With r2SCAN meta-GGA, we obtain for Re4CrSi3 (I4/mcm) a volume of the conventional unit cell of 419.1 Å³, a number of atoms in the cell of 32 and a volume per atom of 13.10 Å³. With r2SCAN meta-GGA, we obtain for La₄Ag₂InGa (R-3m) a volume of the conventional unit cell (hexagonal axes) of 685.7 Å³, a number of formula units Z of 3 and a volume per atom of 28.57 Å³. Calculations on LiGaSSe (R3m) with r2SCAN+D3(BJ) yield a volume of the conventional unit cell (hexagonal axes, Z = 6) of 460.3 Å³. With r2SCAN+rVV10, we obtain for CsNdS₂ (R-3m) a volume of the conventional unit cell (hexagonal axes) of 370.3 Å³ and a number of atoms in the cell of 12. With vdW-DF-cx, we obtain for TlBiO4 (Cmmm) (remark: doubtful: the cells may differ in a second way, such as a distortion that only some of them made, so their differences needn't come from the stated change) a volume of the conventional unit cell of 175.1 Å³ and a number of formula units Z of 2. With r2SCAN meta-GGA, we obtain for BaLuCuSe₂S (Cmcm) a volume of the conventional unit cell of 576.0 Å³, a number of atoms in the cell of 24 and a volume per atom of 24.00 Å³. Calculations on Nb₆Mo₅Ni (Immm) with SevenNet-0 (machine-learned potential) yield a volume of the conventional unit cell of 399.9 Å³ and a number of formula units Z of 2. With r2SCAN meta-GGA, we obtain for Ti3TaIn2C2 (P3m1) a volume of the conventional unit cell of 120.6 Å³ and a number of atoms in the cell of 8. Calculations on TaRhNi₄ (F-43m) with optB88-vdW yield a volume of the conventional unit cell of 294.3 Å³, a number of formula units Z of 4 and a volume per atom of 12.26 Å³. Calculations on RbNaF₂ (R-3m) with r2SCAN+D3(BJ) yield a volume of the conventional unit cell (hexagonal axes) of 196.9 Å³ and a number of formula units Z of 3. With r2SCAN meta-GGA, we obtain for Bi₂AsS₂ (C2/m) a volume of the conventional unit cell (Z = 4) of 531.5 Å³. With DFT (PBEsol), we obtain for SrAg₄Zn (P-6m2) a volume of the conventional unit cell of 122.5 Å³, a number of formula units Z of 1 and a volume per atom of 20.41 Å³. Calculations on SnCd₂Se₃ (I4/mmm) with DFT (PBE) yield a volume of the conventional unit cell of 300.2 Å³ and a number of atoms in the cell of 12. With PET-OMat-S (machine-learned potential), we obtain for MoCo (P-6m2) a volume of the conventional unit cell of 26.36 Å³ and a number of formula units Z of 1. With DFT (PBEsol), we obtain for WMnCrAl (F-43m) a volume of the conventional unit cell (16 atoms) of 205.2 Å³. With DFT (PBEsol), we obtain for YIr₂Ga₂ (I4/mmm) a volume of the conventional unit cell of 174.2 Å³ and a number of atoms in the cell of 10.